{"compound": "Ga2MnTi3C2", "space_group": "P3m1, no. 156", "method": "r2SCAN meta-GGA", "Ti 3d electron count per atom (filled states)": 2.8, "normalized first moment of the occupied Ti 3d projected density of states about E_F [eV]": -2.40, "Mn 3d electron count per atom (filled states)": 5.6, "normalized first moment of the occupied Mn 3d projected density of states about E_F [eV]": -3.00, "Ga 4s electron count per atom (filled states)": 1.2, "normalized first moment of the occupied Ga 4s projected density of states about E_F [eV]": -6.08}
{"compound": "InSiTe", "space_group": "R-3m, no. 166", "method": "r2SCAN+rVV10", "In 5s electron count per atom (filled states)": 1.1, "centroid of the occupied In 5s PDOS (E_VBM = 0) [eV]": -6.17, "In 5p electron count per atom (filled states)": 1.8, "Si 3p electron count per atom (filled states)": 2.8, "centroid of the occupied Si 3p PDOS (E_VBM = 0) [eV]": -3.63, "Te 5s electron count per atom (filled states)": 1.7}
{"compound": "OsU2C2", "space_group": "I4/mmm, no. 139", "method": "r2SCAN meta-GGA", "U 6d electron count per atom (filled states)": 2.7, "U 5f electron count per atom (filled states)": 2.7, "normalized first moment of the occupied U 5f projected density of states about E_F [eV]": -1.22, "Os 5d electron count per atom (filled states)": 6.7, "normalized first moment of the occupied Os 5d projected density of states about E_F [eV]": -2.60, "C 2p electron count per atom (filled states)": 2.9}
{"compound": "GaScRb2I6", "space_group": "R-3, no. 148", "method": "r2SCAN+rVV10", "Rb 4p electron count per atom (filled states)": 6.0, "centroid of the occupied Rb 4p PDOS (E_VBM = 0) [eV]": -10.58, "Sc 3d electron count per atom (filled states)": 1.6, "Ga 4s electron count per atom (filled states)": 1.9, "centroid of the occupied Ga 4s PDOS (E_VBM = 0) [eV]": -3.29, "Ga 4p electron count per atom (filled states)": 1.2}
{"compound": "Pt2IrRh4Ni2", "space_group": "C2/m, no. 12", "method": "r2SCAN meta-GGA", "Ni 3d electron count per atom (filled states)": 8.7, "normalized first moment of the occupied Ni 3d projected density of states about E_F [eV]": -2.12, "Rh 4d electron count per atom (filled states)": 8.2, "normalized first moment of the occupied Rh 4d projected density of states about E_F [eV]": -3.07, "Ir 5d electron count per atom (filled states)": 7.9, "normalized first moment of the occupied Ir 5d projected density of states about E_F [eV]": -3.43}
{"compound": "AgK2I3", "space_group": "Pnma, no. 62", "method": "r2SCAN+rVV10", "K 3p electron count per atom (filled states)": 6.0, "centroid of the occupied K 3p PDOS (E_VBM = 0) [eV]": -13.03, "Ag 4d electron count per atom (filled states)": 10, "centroid of the occupied Ag 4d PDOS (E_VBM = 0) [eV]": -2.61, "I 5p electron count per atom (filled states)": 5.6, "centroid of the occupied I 5p PDOS (E_VBM = 0) [eV]": -1.44}
{"compound": "Ca6RhCu2", "space_group": "P21/c", "method": "r2SCAN meta-GGA", "Rh 4d electron count per atom (filled states)": 9.2, "normalized first moment of the occupied Rh 4d projected density of states about E_F [eV]": -2.04, "Cu 3d electron count per atom (filled states)": 9.9, "normalized first moment of the occupied Cu 3d projected density of states about E_F [eV]": -2.83}
{"compound": "AlGa2Pd6", "space_group": "P42/mnm, no. 136", "method": "r2SCAN meta-GGA", "Al 3p electron count per atom (filled states)": 1.9, "normalized first moment of the occupied Al 3p projected density of states about E_F [eV]": -4.88}
{"compound": "EuGeB2O6", "space_group": "R-3, no. 148", "method": "r2SCAN meta-GGA", "Ge 4p electron count per atom (filled states)": 1.0, "centroid of the occupied Ge 4p PDOS (E_VBM = 0) [eV]": -10.12, "B 2p electron count per atom (filled states)": 1.0, "centroid of the occupied B 2p PDOS (E_VBM = 0) [eV]": -8.95, "O 2p electron count per atom (filled states)": 4.7, "centroid of the occupied O 2p PDOS (E_VBM = 0) [eV]": -7.21}
{"compound": "NH4BPO4F", "space_group": "P213, no. 198", "method": "r2SCAN meta-GGA", "P 3p electron count per atom (filled states)": 1.1, "centroid of the occupied P 3p PDOS (E_VBM = 0) [eV]": -4.99, "O 2p electron count per atom (filled states)": 5.0, "centroid of the occupied O 2p PDOS (E_VBM = 0) [eV]": -2.54, "F 2p electron count per atom (filled states)": 5.6, "centroid of the occupied F 2p PDOS (E_VBM = 0) [eV]": -3.28}
{"compound": "YAuTe2", "space_group": "Cm", "method": "r2SCAN+rVV10", "Y 4d electron count per atom (filled states)": 2.0, "Au 5d electron count per atom (filled states)": 9.7, "centroid of the occupied Au 5d PDOS (E_VBM = 0) [eV]": -4.84, "Te 5s electron count per atom (filled states)": 1.8, "centroid of the occupied Te 5s PDOS (E_VBM = 0) [eV]": -11.64, "Te 5p electron count per atom (filled states)": 4.5}
{"compound": "AlFe2Hf2", "space_group": "Cmmm, no. 65", "method": "r2SCAN meta-GGA", "Hf 5d electron count per atom (filled states)": 3.2, "normalized first moment of the occupied Hf 5d projected density of states about E_F [eV]": -2.46, "Fe 3d electron count per atom (filled states)": 6.8, "normalized first moment of the occupied Fe 3d projected density of states about E_F [eV]": -2.53, "Al 3p electron count per atom (filled states)": 2.4, "normalized first moment of the occupied Al 3p projected density of states about E_F [eV]": -2.83}